DFT results

Calculations on monoclinic AuBS2 (C2/c) with r2SCAN+rVV10 yield a 46 component of the elastic stiffness tensor in Voigt notation of -3.4 GPa. With r2SCAN, we obtain for monoclinic Ni3Sb2Te2 (C2/m) a 46 component of the elastic stiffness tensor in Voigt notation of 1.6 GPa. Calculations on triclinic BaGa2(P2O7)2 (P-1) with r2SCAN yield a 24 component of the elastic stiffness tensor in Voigt notation of 4.8 GPa, a 25 component of the elastic stiffness tensor in Voigt notation of 1.0 GPa, a 26 component of the elastic stiffness tensor in Voigt notation of -15.8 GPa, a 34 component of the elastic stiffness tensor in Voigt notation of 2.3 GPa, a 35 component of the elastic stiffness tensor in Voigt notation of 0.1 GPa and a 36 component of the elastic stiffness tensor in Voigt notation of -8.6 GPa. Calculations on monoclinic ZnInF5 (C2/c) with r2SCAN yield a 46 component of the elastic stiffness tensor in Voigt notation of -4.5 GPa.